Crystal  Symmetry  Method  Result
MgAl2Se4  I-4  r2SCAN  volume of the unit cell 357.0 Å³; number of atoms in the cell 14
SnCu₄  No. 87  HSE06  volume of the unit cell 139.2 Å³; number of formula units Z 2
Y3Au3Ag3In2Ga  Imm2  SevenNet-l3i5 (machine-learned potential)  volume of the unit cell (24 atoms) 503.3 Å³; volume per atom 20.97 Å³
AuAsO3  C2/m  PBEsol  volume of the unit cell 257.4 Å³; number of formula units Z 4